Calculated properties

CeCr$_{4}$S$_{8}$ in No. 166 / r2SCAN / cerium site moment 0.40 μ_B
Sr$_{2}$NiO$_{4}$ in No. 227 / r2SCAN / nickel site moment 2.03 μ_B / oxygen site moment 0.39 μ_B
EuBr$_{2}$ in No. 164 / r2SCAN+rVV10 / europium site moment 6.89 μ_B
KLi$_{2}$CeBr$_{6}$ in No. 146 / r2SCAN+U / cerium site moment 1.01 μ_B
CsSrMoF$_{6}$ in No. 74 / r2SCAN+U / molybdenum site moment 1.71 μ_B
KPtO3 in R-3 / r2SCAN / platinum site moment 0.32 μ_B / oxygen site moment 0.18 μ_B
NpSnCl$_{6}$ in No. 148 / r2SCAN+U / neptunium site moment 2.89 μ_B
Co14NiIr in P4/mmm / r2SCAN / nickel site moment 0.76 μ_B / iridium site moment 0.72 μ_B
NbRhPt$_{14}$ in No. 123 / r2SCAN / rhodium site moment 0.35 μ_B
BaPu$_{2}$Cl$_{8}$ in No. 8 / r2SCAN+U / plutonium site moment 4.77 μ_B
La3Ti4O12 in Amm2 / r2SCAN+U / titanium site moment 0.18 μ_B
GdOs2 in P63/mmc / r2SCAN / gadolinium site moment 7.10 μ_B
KPt(PO4)2 in P-3 / r2SCAN / platinum site moment 0.23 μ_B
MnCo$_{3}$H$_{4}$ in No. 221 / r2SCAN / manganese site moment 2.84 μ_B / cobalt site moment 1.35 μ_B
NiCoV4O12 in P1 / r2SCAN+U / nickel site moment 1.70 μ_B / cobalt site moment 2.59 μ_B
FeNi$_{12}$Sn$_{3}$ in No. 123 / r2SCAN / iron site moment 3.24 μ_B